DFT results

crystal & symmetry & case & functional & magnetic moment [μB per atom] \\
\hline
RaCrSeO₆ & P312 & 6 GPa & r2SCAN & 0.2 \\
LaZnO2 & P-1 & - & r2SCAN & 0.0 \\